DFT results

* trigonal V2ScBaO8 (P-3m1, #164): DFT (r2SCAN) orbital-resolved DOS at EF for Ba 5d (eV⁻¹ per Ba atom) 0.026, orbital-resolved DOS at EF for Sc 3d (eV⁻¹ per Sc atom) 0.030, orbital-resolved DOS at EF for V 3d (eV⁻¹ per V atom) 0.023, orbital-resolved DOS at EF for O 2p (eV⁻¹ per O atom) 0.67
* hexagonal Ga3RhY3Ge2 (P-62m, #189): DFT (r2SCAN) orbital-resolved DOS at EF for Y 4d (eV⁻¹ per Y atom) 0.40, orbital-resolved DOS at EF for Rh 4d (eV⁻¹ per Rh atom) 0.26, orbital-resolved DOS at EF for Ga 4s (eV⁻¹ per Ga atom) 0.028, orbital-resolved DOS at EF for Ga 4p (eV⁻¹ per Ga atom) 0.15, orbital-resolved DOS at EF for Ge 4s (eV⁻¹ per Ge atom) 0.023, orbital-resolved DOS at EF for Ge 4p (eV⁻¹ per Ge atom) 0.080
* Pd2PtCu3 (Cmmm): DFT (r2SCAN) orbital-resolved DOS at EF for Pd 4d (eV⁻¹ per Pd atom) 0.54, orbital-resolved DOS at EF for Pt 5d (eV⁻¹ per Pt atom) 0.67, orbital-resolved DOS at EF for Cu 3d (eV⁻¹ per Cu atom) 0.29
* monoclinic ordered ScHf0.5Zr0.5As2 (P2/m, #10): DFT (r2SCAN) orbital-resolved DOS at EF for Sc 3d (eV⁻¹ per Sc atom) 0.48, orbital-resolved DOS at EF for Hf 5d (eV⁻¹ per Hf atom) 0.76, orbital-resolved DOS at EF for Zr 4d (eV⁻¹ per Zr atom) 1.04, orbital-resolved DOS at EF for As 4s (eV⁻¹ per As atom) 0.007, orbital-resolved DOS at EF for As 4p (eV⁻¹ per As atom) 0.11
* trigonal InZnAg (P3m1, #156): DFT (r2SCAN) orbital-resolved DOS at EF for Ag 4d (eV⁻¹ per Ag atom) 0.048, orbital-resolved DOS at EF for Zn 3d (eV⁻¹ per Zn atom) 0.007, orbital-resolved DOS at EF for In 5s (eV⁻¹ per In atom) 0.11, orbital-resolved DOS at EF for In 5p (eV⁻¹ per In atom) 0.36
* Y10PdAl3 (P63/mmc): DFT (r2SCAN) orbital-resolved DOS at EF for Y 4d (eV⁻¹ per Y atom) 0.83, orbital-resolved DOS at EF for Pd 4d (eV⁻¹ per Pd atom) 0.11, orbital-resolved DOS at EF for Al 3p (eV⁻¹ per Al atom) 0.36
* tetragonal Bi4Au3PdSr2 (P-4m2, #115): r2SCAN+rVV10 orbital-resolved DOS at EF for Sr 4d (eV⁻¹ per Sr atom) 0.24, orbital-resolved DOS at EF for Pd 4d (eV⁻¹ per Pd atom) 0.29, orbital-resolved DOS at EF for Au 5d (eV⁻¹ per Au atom) 0.084, orbital-resolved DOS at EF for Bi 6s (eV⁻¹ per Bi atom) 0.018, orbital-resolved DOS at EF for Bi 6p (eV⁻¹ per Bi atom) 0.42
* monoclinic Ni2BaGe2 (C2/m, #12): DFT (r2SCAN) orbital-resolved DOS at EF for Ba 5d (eV⁻¹ per Ba atom) 0.24, orbital-resolved DOS at EF for Ni 3d (eV⁻¹ per Ni atom) 0.43, orbital-resolved DOS at EF for Ge 4s (eV⁻¹ per Ge atom) 0.037, orbital-resolved DOS at EF for Ge 4p (eV⁻¹ per Ge atom) 0.28
* orthorhombic SnInCa4P2 (Amm2, #38): r2SCAN+rVV10 orbital-resolved DOS at EF for Ca 3d (eV⁻¹ per Ca atom) 0.12, orbital-resolved DOS at EF for In 5s (eV⁻¹ per In atom) 0.10, orbital-resolved DOS at EF for In 5p (eV⁻¹ per In atom) 0.49, orbital-resolved DOS at EF for Sn 5s (eV⁻¹ per Sn atom) 0.033, orbital-resolved DOS at EF for Sn 5p (eV⁻¹ per Sn atom) 0.62, orbital-resolved DOS at EF for P 3p (eV⁻¹ per P atom) 0.16
* tetragonal Pd9MnSb2 (P4/mmm, #123): DFT (r2SCAN) orbital-resolved DOS at EF for Mn 3d (eV⁻¹ per Mn atom) 0.091, orbital-resolved DOS at EF for Pd 4d (eV⁻¹ per Pd atom) 0.18, orbital-resolved DOS at EF for Sb 5s (eV⁻¹ per Sb atom) 0.028, orbital-resolved DOS at EF for Sb 5p (eV⁻¹ per Sb atom) 0.22
* Y12Ni6P (Im-3): DFT (r2SCAN) orbital-resolved DOS at EF for Y 4d (eV⁻¹ per Y atom) 1.03, orbital-resolved DOS at EF for Ni 3d (eV⁻¹ per Ni atom) 0.45, orbital-resolved DOS at EF for P 3p (eV⁻¹ per P atom) 0.22
* orthorhombic Sn3Ni4Ca4 (Cmcm, #63): DFT (r2SCAN) orbital-resolved DOS at EF for Ca 3d (eV⁻¹ per Ca atom) 0.23, orbital-resolved DOS at EF for Ni 3d (eV⁻¹ per Ni atom) 0.61, orbital-resolved DOS at EF for Sn 5s (eV⁻¹ per Sn atom) 0.022, orbital-resolved DOS at EF for Sn 5p (eV⁻¹ per Sn atom) 0.46